Mn6O11F in C2, No. 5 was studied in r²SCAN+U, where its total magnetic moment equals 0.00 μB/formula unit.
Within LDA, BaIrPtS5O in P1, No. 1 is found to have a total magnetic moment of 0.26 μB/formula unit.
Within r2SCAN, Ba4S3Cl2 in C2/m is found to have a total magnetic moment of 0.00 μB/formula unit.
Cd4MnS4Se in I-4, No. 82 was studied in HISS (remark: other calculations of this phase find no net moment), where its total magnetic moment equals 5.0 μB/formula unit.
ScRh2Cd in Fm-3m was studied in r2SCAN, where its total magnetic moment equals 0.00 μB/formula unit.
AgMgInS3 in Cm, No. 8 was studied in r²SCAN+rVV10, where its total magnetic moment equals 0.00 μB/formula unit.
Within r2SCAN, ErCuSi in P63/mmc (remark: 4f moments left out) is found to have a total magnetic moment of 0.00 μB/formula unit.
Ag2CrGaO4 in C2/m was studied in HSE06, where its total magnetic moment equals 0.00 μB/formula unit.
InGeWO6 in P42nm, No. 102 was studied in r²SCAN+U, where its total magnetic moment equals 0.00 μB/formula unit.
Within r2SCAN, La2CuPuS5 in Cmc21, No. 36 is found to have a total magnetic moment of 5.00 μB/formula unit.
Within r2SCAN, Ba5Y3Zn3TaO15 in P63mc, No. 186 is found to have a total magnetic moment of 0.00 μB/formula unit.
Hf4NbVSe6Te6 in P1, No. 1 was studied in r²SCAN+rVV10 (remark: another spin order may be lower), where its total magnetic moment equals 2.20 μB/formula unit.
Mo3AsTe3 in P63/m, No. 176 was studied in r²SCAN+rVV10, where its total magnetic moment equals 1.36 μB/formula unit.
YbIr2 in Fd-3m was studied in r2SCAN, where its total magnetic moment equals 0.00 μB/formula unit.
Within r2SCAN, Ca3Cu2Al7 in R-3m, No. 166 is found to have a total magnetic moment of 0.00 μB/formula unit.
Within r²SCAN+rVV10, YScGe2 in Amm2, No. 38 is found to have a total magnetic moment of 0.00 μB/formula unit.
YNi2Ga5 in Immm was studied in PBEsol, where its total magnetic moment equals 0.00 μB/formula unit.
Within PBEsol, V2FeIr9 in P4/mmm (remark: not the ground state) is found to have a total magnetic moment of 3.39 μB/formula unit.
Within HSE06, K2I4O11 in C2/c, No. 15 is found to have a total magnetic moment of 0.00 μB/formula unit.
Sr2CuO2Br in R-3m, No. 166 was studied in r²SCAN+U+rVV10, where its total magnetic moment equals 0.00 μB/formula unit.
Mn2CoPt2Ni3 in Amm2, No. 38 was studied in mBEEF (remark: another spin order may be lower), where its total magnetic moment equals 12.49 μB/formula unit.
AgAl3As2Se2 in P-4m2, No. 115 was studied in r2SCAN, where its total magnetic moment equals 0.00 μB/formula unit.
Within r2SCAN, Rb8Li8Mg7CrO16 in P1, No. 1 (remark: the magnetic order is undecided) is found to have a total magnetic moment of 4.0 μB/formula unit.
Within LAK, monoclinic Cr5Te8 is found to have a total magnetic moment of 14.38 μB/formula unit.
Cr2NiIr5 in I4/mmm, No. 139 was studied in PBEsol (remark: another spin order may be lower), where its total magnetic moment equals 2.36 μB/formula unit.
Co2AgCu2 in I4mm was studied in SCAN+rVV10 (remark: another spin order may be lower), where its total magnetic moment equals 3.47 μB/formula unit.
Within r²SCAN+rVV10, BiRu2O6 in P-31m, No. 162 is found to have a total magnetic moment of 0.00 μB/formula unit.
NaNO2 in Imm2 was studied in r2SCAN, where its total magnetic moment equals 0.00 μB/formula unit.
Within r²SCAN+rVV10, K2TiP2 in Ibam is found to have a total magnetic moment of 0.00 μB/formula unit.
Within r2SCAN, Sc2GeAs in P4/mmm, No. 123 is found to have a total magnetic moment of 0.00 μB/formula unit.
Within r²SCAN+U, CuO in P42/mmc, No. 131 is found to have a total magnetic moment of 0.00 μB/formula unit.
Ce6CoSn2 in P-62m, No. 189 was studied in AM05+SOC (remark: doubtful; another spin order may be lower), where its total magnetic moment equals 0.54 μB/formula unit.